Simulation summary

SrZn2Al2 (space group I4/mmm, No. 139) by DFT-PBEsol → lowest q = 0 optical phonon frequency ν_opt (minus sign if imaginary) 117.2 cm⁻¹, phonon-limited in-plane resistivity ρ_ab at 300 K 9.332 μΩ cm, phonon contribution to the c-axis resistivity at 300 K 11.84 μΩ cm, dimensionless electron–phonon coupling λ_el-ph 0.322, electron mean free path at 300 K 12.81 nm
In4Ga2As3Sb3 (space group P3m1, No. 156), +0.5% uniaxial strain parallel to [1-100] by DFT-r2SCAN → lowest q = 0 optical phonon frequency ν_opt (minus sign if imaginary) 25.77 cm⁻¹
Si4C3Ge (space group I-42m, No. 121), external pressure of 7.5 GPa by DFT-PBEsol → lowest q = 0 optical phonon frequency ν_opt (minus sign if imaginary) 204.3 cm⁻¹
Ba3Sr3Zn2CdGe3 (space group Imm2, No. 44) by PET-OMAD-S (machine-learned potential) → lowest q = 0 optical phonon frequency ν_opt (minus sign if imaginary) 30.65 cm⁻¹
RbKCd2As2 (space group P4mm) by DFT-r2SCAN → lowest q = 0 optical phonon frequency ν_opt (minus sign if imaginary) 63.61 cm⁻¹, average lattice thermal conductivity at 300 K 1.684 W/mK, lattice thermal conductivity perpendicular to the c axis at 300 K 2.111 W/mK, lattice thermal conductivity parallel to c (300 K) 0.831 W/mK, isotropic average of the lattice thermal conductivity tensor at 300 K in the absence of isotopic disorder 1.690 W/mK
Co3Pd2Ni3 (space group P3m1, No. 156) by MACE-MPA-0 (machine-learned potential) → lowest q = 0 optical phonon frequency ν_opt (minus sign if imaginary) 50.45 cm⁻¹
HfAu2In (space group Fm-3m, No. 225) by vdW-DF2 → lowest q = 0 optical phonon frequency ν_opt (minus sign if imaginary) 59.68 cm⁻¹
In3Sn (space group I4/mmm, No. 139) by PET-OMat-S (machine-learned potential) → lowest q = 0 optical phonon frequency ν_opt (minus sign if imaginary) 54.85 cm⁻¹
Mg5S3SeTe (space group Imm2, No. 44), [100], [010] shear strain component = +2.25% by DFT-PBEsol → lowest q = 0 optical phonon frequency ν_opt (minus sign if imaginary) 44.39 cm⁻¹, direction-averaged optical dielectric constant 4.657, long-wavelength index of refraction (isotropic average) 2.158
ZrNiCu (space group I4mm), on the lattice of TiNiCu by MACE-MPA-0 (machine-learned potential) → lowest q = 0 optical phonon frequency ν_opt (minus sign if imaginary) 193.8 cm⁻¹
KZrPO5 (space group C2/c, No. 15) by DFT-PBEsol → lowest q = 0 optical phonon frequency ν_opt (minus sign if imaginary) 38.25 cm⁻¹, direction-averaged optical dielectric constant 3.485, long-wavelength index of refraction (isotropic average) 1.867
Pd2AgB (space group R3m, No. 160) by DFT-PBEsol → lowest q = 0 optical phonon frequency ν_opt (minus sign if imaginary) 75.61 cm⁻¹, phonon-limited in-plane resistivity ρ_ab at 300 K 9.364 μΩ cm, phonon contribution to the c-axis resistivity at 300 K 6.025 μΩ cm, dimensionless electron–phonon coupling λ_el-ph 0.228, electron mean free path at 300 K 17.07 nm
TiWGeSi3 (space group P4mm, No. 99) by DFT-PBEsol → lowest q = 0 optical phonon frequency ν_opt (minus sign if imaginary) 172.0 cm⁻¹, phonon-limited in-plane resistivity ρ_ab at 300 K 14.68 μΩ cm, phonon contribution to the c-axis resistivity at 300 K 22.15 μΩ cm, dimensionless electron–phonon coupling λ_el-ph 0.313, electron mean free path at 300 K 10.03 nm
Y3Au2Ga (space group P4/mmm, No. 123) by PET-OMat-S (machine-learned potential) → lowest q = 0 optical phonon frequency ν_opt (minus sign if imaginary) 45.97 cm⁻¹
L12 CrPt3 (space group Pm-3m, No. 221) by DFT-PBEsol → lowest q = 0 optical phonon frequency ν_opt (minus sign if imaginary) 125.5 cm⁻¹
Zn2STe (space group P3m1, No. 156), +1% uniaxial strain parallel to [11-20] by Stillinger-Weber (force field) → lowest q = 0 optical phonon frequency ν_opt (minus sign if imaginary) 49.16 cm⁻¹
CsTiO6I (space group P312, No. 149) by r²SCAN+D3(BJ) → lowest q = 0 optical phonon frequency ν_opt (minus sign if imaginary) 58.69 cm⁻¹, direction-averaged optical dielectric constant 3.332, long-wavelength index of refraction (isotropic average) 1.825, optical birefringence (extraordinary minus ordinary) -0.333
CaTl2GeSe4 (space group I-42m, No. 121) by BEEF-vdW → lowest q = 0 optical phonon frequency ν_opt (minus sign if imaginary) 26.26 cm⁻¹
Zr3MoC4 (space group I4/mmm, No. 139) by DFT-PBEsol → lowest q = 0 optical phonon frequency ν_opt (minus sign if imaginary) 141.6 cm⁻¹
LaSc2NC2 (space group P-3m1, No. 164) by DFT-HSE06 → lowest q = 0 optical phonon frequency ν_opt (minus sign if imaginary) 115.1 cm⁻¹
SrYAl4 (space group F-43m), +1% biaxial strain in the (110) plane, other dimensions held by PET-OMAD-S (machine-learned potential) → lowest q = 0 optical phonon frequency ν_opt (minus sign if imaginary) 126.6 cm⁻¹
GaAsAl4N2P4 (space group Cm, No. 8) by PET-OMAD-S (machine-learned potential) → lowest q = 0 optical phonon frequency ν_opt (minus sign if imaginary) 84.63 cm⁻¹
B20 manganese monogermanide, external pressure of 10 GPa by CHGNet 0.3.0 (machine-learned potential) → lowest q = 0 optical phonon frequency ν_opt (minus sign if imaginary) 105.5 cm⁻¹
OsNO2F6 (space group Cmmm, No. 65), external pressure of 6 GPa by r²SCAN+D3(BJ) → lowest q = 0 optical phonon frequency ν_opt (minus sign if imaginary) -55.71 cm⁻¹
NbPtAl2 (space group P4/mmm), +1.5% uniaxial strain along [001] by DFT-r2SCAN → lowest q = 0 optical phonon frequency ν_opt (minus sign if imaginary) 94.55 cm⁻¹
Na2HfCl4Br2 (space group I4/m, No. 87) by PET-OMAD-S (machine-learned potential) → lowest q = 0 optical phonon frequency ν_opt (minus sign if imaginary) -48.87 cm⁻¹
Ti2Ag (space group I4/mmm, No. 139), -2% uniaxial strain parallel to [100] by EAM (force field) → lowest q = 0 optical phonon frequency ν_opt (minus sign if imaginary) 107.7 cm⁻¹
La2CuAsS5 (space group Ima2, No. 46), constrained to the La2CuSbS5 lattice by PET-OMat-S (machine-learned potential) → lowest q = 0 optical phonon frequency ν_opt (minus sign if imaginary) -37.80 cm⁻¹
KCuSe (space group Cmcm, No. 63), constrained to the KCuS lattice by r²SCAN+D3(BJ)-ATM → lowest q = 0 optical phonon frequency ν_opt (minus sign if imaginary) 29.42 cm⁻¹, direction-averaged optical dielectric constant 4.160, long-wavelength index of refraction (isotropic average) 2.039
Ba2Rh2Zn (space group R-3m, No. 166) by DFT-HSE06 → lowest q = 0 optical phonon frequency ν_opt (minus sign if imaginary) 24.33 cm⁻¹
TaAu5 (space group C2/m, No. 12), (001) biaxial strain, ε = +1.5% by DFT-r2SCAN → lowest q = 0 optical phonon frequency ν_opt (minus sign if imaginary) 36.81 cm⁻¹
TiTa2Nb3 (space group P4/mmm, No. 123) by CHGNet 0.3.0 (machine-learned potential) → lowest q = 0 optical phonon frequency ν_opt (minus sign if imaginary) 36.51 cm⁻¹